At the r²SCAN level, BaY₂Ga₆ (P6/mmm, No. 191) shows an electrons per atom (filled shells, Ba 5p) of 5.9, a band centre from the Fermi level (filled shells, Ba 5p) of -13.08 eV, an electrons per atom (filled shells, Y 4d) of 1.8, a band centre from the Fermi level (filled shells, Y 4d) of -1.81 eV, an electrons per atom (filled shells, Ga 4s) of 1.0 and a band centre from the Fermi level (filled shells, Ga 4s) of -6.79 eV.
At the r2SCAN+U level, LiY₅Mo₂O₁₂ (Cm, No. 8) shows an energy above hull of 47 meV/atom and a density of 5.41 g/cm³.
At the r²SCAN level, ZnIn₂Sn (P4/mmm, No. 123) shows a reflectance (450 nm) of 91 %, a reflectance (550 nm) of 91 %, a reflectance (633 nm) of 90 % and a reflectance (650 nm) of 91 %.
At the r²SCAN level, Cu₂B₂SeS₃ (C2, No. 5) shows a largest shear thickness coupling k2 of 0.3 %, a largest clamped film e31f of 0.22 C/m² and a largest harvesting figure of 0.6 GPa.